Computed values

We ran r2SCAN+D3 on bismuthinite (Bi2S3) (Pnma) and found that its electronic permittivity is 11.8. In experiments on it, the electronic permittivity is 10.9 (orthorhombic).